According to r²SCAN, TiMnFeGa in F-43m has a states at the Fermi level per eV per atom of its element (Ti 3d) of 0.40, a states at the Fermi level per eV per atom of its element (Mn 3d) of 0.34, a states at the Fermi level per eV per atom of its element (Fe 3d) of 0.83, a states at the Fermi level per eV per atom of its element (Ga 4s) of 0.029 and a states at the Fermi level per eV per atom of its element (Ga 4p) of 0.28.

At the r²SCAN level, Ca2Mg3Ni2 in C2/m shows a states at the Fermi level per eV per atom of its element (Ca 3d) of 0.49 and a states at the Fermi level per eV per atom of its element (Ni 3d) of 0.45.

According to r²SCAN+U, W3O8 in Cmmm has a states at the Fermi level per eV per atom of its element (W 5d) of 0.20 and a states at the Fermi level per eV per atom of its element (O 2p) of 0.021.

According to r²SCAN, MnPd<sub>8</sub>Sn<sub>2</sub> in Immm has a states at the Fermi level per eV per atom of its element (Mn 3d) of 0.17, a states at the Fermi level per eV per atom of its element (Pd 4d) of 0.22, a states at the Fermi level per eV per atom of its element (Sn 5s) of 0.093 and a states at the Fermi level per eV per atom of its element (Sn 5p) of 0.36.

At the r²SCAN level, AgPd2Te2 in C2/m shows a states at the Fermi level per eV per atom of its element (Ag 4d) of 0.15, a states at the Fermi level per eV per atom of its element (Pd 4d) of 0.57, a states at the Fermi level per eV per atom of its element (Te 5s) of 0.026 and a states at the Fermi level per eV per atom of its element (Te 5p) of 0.96.

At the r²SCAN level, HfRhGa in P-62m shows a states at the Fermi level per eV per atom of its element (Hf 5d) of 0.70, a states at the Fermi level per eV per atom of its element (Rh 4d) of 0.63, a states at the Fermi level per eV per atom of its element (Ga 4s) of 0.025 and a states at the Fermi level per eV per atom of its element (Ga 4p) of 0.61.

According to r²SCAN, ScHfCS in P-3m1 has a states at the Fermi level per eV per atom of its element (Sc 3d) of 0.49, a states at the Fermi level per eV per atom of its element (Hf 5d) of 0.28, a states at the Fermi level per eV per atom of its element (C 2p) of 0.031 and a states at the Fermi level per eV per atom of its element (S 3p) of 0.031.

At the r²SCAN level, Ca4CuIn12 in Im-3m shows a states at the Fermi level per eV per atom of its element (Ca 3d) of 0.44, a states at the Fermi level per eV per atom of its element (Cu 3d) of 0.068, a states at the Fermi level per eV per atom of its element (In 5s) of 0.086 and a states at the Fermi level per eV per atom of its element (In 5p) of 0.36.

According to r²SCAN, NbRhP in Pnma has a states at the Fermi level per eV per atom of its element (Nb 4d) of 0.98, a states at the Fermi level per eV per atom of its element (Rh 4d) of 0.54 and a states at the Fermi level per eV per atom of its element (P 3p) of 0.16.

At the r²SCAN level, VRh<sub>5</sub>Ir<sub>6</sub> in Immm shows a states at the Fermi level per eV per atom of its element (V 3d) of 0.88, a states at the Fermi level per eV per atom of its element (Rh 4d) of 0.97 and a states at the Fermi level per eV per atom of its element (Ir 5d) of 0.85.

According to r²SCAN, La6Ir3Sn in P21/m has a states at the Fermi level per eV per atom of its element (La 5d) of 0.74, a states at the Fermi level per eV per atom of its element (La 4f) of 0.067, a states at the Fermi level per eV per atom of its element (Ir 5d) of 0.11, a states at the Fermi level per eV per atom of its element (Sn 5s) of 0.013 and a states at the Fermi level per eV per atom of its element (Sn 5p) of 0.42.

According to r²SCAN, PdPtAl in Pnma has a states at the Fermi level per eV per atom of its element (Pd 4d) of 0.24, a states at the Fermi level per eV per atom of its element (Pt 5d) of 0.27 and a states at the Fermi level per eV per atom of its element (Al 3p) of 0.27.

According to r²SCAN, AcRu<sub>2</sub>B<sub>2</sub> in Fddd has a states at the Fermi level per eV per atom of its element (Ac 6d) of 0.28, a states at the Fermi level per eV per atom of its element (Ac 5f) of 0.098, a states at the Fermi level per eV per atom of its element (Ru 4d) of 0.55 and a states at the Fermi level per eV per atom of its element (B 2p) of 0.21.

According to r²SCAN, CrAlSi in Fdd2 has a states at the Fermi level per eV per atom of its element (Cr 3d) of 0.50, a states at the Fermi level per eV per atom of its element (Al 3p) of 0.041 and a states at the Fermi level per eV per atom of its element (Si 3p) of 0.049.

At the r²SCAN level, PdPt<sub>2</sub>Ag in R-3m shows a states at the Fermi level per eV per atom of its element (Pd 4d) of 1.33, a states at the Fermi level per eV per atom of its element (Pt 5d) of 0.98 and a states at the Fermi level per eV per atom of its element (Ag 4d) of 0.098.

According to r²SCAN+U, Cu3RuF8 in P21 has a states at the Fermi level per eV per atom of its element (Cu 3d) of 0.85, a states at the Fermi level per eV per atom of its element (Ru 4d) of 0.62 and a states at the Fermi level per eV per atom of its element (F 2p) of 0.059.